Simulation summary

| formula | symmetry | theory | remark | result |
|---|---|---|---|---|
| CdAg3 | P63/mmc | vdW-DF2 | - | volume of the conventional unit cell (Z = 2) 167.6 Å³ |
| Mg₂OS | No. 59 | r2SCAN+D3(BJ) | - | unit cell volume 108.3 Å³; number of formula units Z 2 |
| LaMnPb₂ | No. 139 | DFT (PBE) | not the ground state | unit cell volume (Z = 4) 444.2 Å³ |
| Sn₄SSeTe₂ | No. 166 | DFT (PBEsol) | - | unit cell volume (hexagonal axes, 24 atoms) 667.6 Å³ |
| MgZn₄S₃Te₂ | No. 119 | DFT (PBEsol) | - | conventional cell volume 464.9 Å³; number of formula units Z 2; volume per atom 23.25 Å³ |
| Zr₃PtS₆Se₂ | No. 156 | r2SCAN+D3(BJ) | - | unit-cell volume (12 atoms) 273.0 Å³; volume per atom 22.75 Å³ |
| Ti₄SiB | No. 124 | DFT (r2SCAN) | - | unit cell volume 168.5 Å³; number of formula units Z 2; volume per atom 14.04 Å³ |
| Ba2Sr2Ni8CrV7O32 | P1 | r2SCAN+U | - | cell volume 624.5 Å³; number of formula units Z 1 |
| FeCo₇ | No. 65 | PET-OMat-S (machine-learned potential) | - | unit cell volume 175.6 Å³; number of formula units Z 2 |
| Cd₄SeSPo₂ | No. 82 | DFT-LDA | - | cell volume 478.3 Å³; number of atoms in the cell 16 |
| simple cubic antimony | - | DFT (PBEsol) | - | unit cell volume 28.75 Å³; number of atoms in the cell 1; volume per atom 28.75 Å³ |
| Sn₃Ge₄C | No. 156 | DFT (PBEsol) | - | conventional cell volume 190.3 Å³; number of atoms in the cell 8 |